Simulation summary

## zinc blende lead telluride in F-43m, cubic
HSE06 results
conventional cell volume (Z = 4): 386.9 Å³

## orthorhombic NbV4Ge in Cmmm, orthorhombic
r2SCAN results
conventional cell volume (12 atoms): 171.4 Å³

## Cu2CdHg3Ga2Se8 in C2
PET-OMat-S (machine-learned potential) results
conventional cell volume (32 atoms): 843.0 Å³

## orthorhombic Ba4SrCaN2Bi2 in Cmmm, orthorhombic
PBEsol results
conventional cell volume: 608.6 Å³
number of formula units Z: 2

## monoclinic Au3Cu2 in C2/m, monoclinic
OFR2 results
conventional cell volume: 149.7 Å³
number of formula units Z: 2

## tetragonal TiCu3Ga4 in P4/mmm, tetragonal
HSE06 results
conventional cell volume: 113.7 Å³
number of atoms in the cell: 8

## orthorhombic Hf3Nb3B4 in Amm2, orthorhombic
PBEsol results
conventional cell volume: 264.8 Å³
number of atoms in the cell: 20

## ZnNiCo4S8 in F-43m
PBE results
conventional cell volume: 853.8 Å³
number of atoms in the cell: 56
volume per atom: 15.25 Å³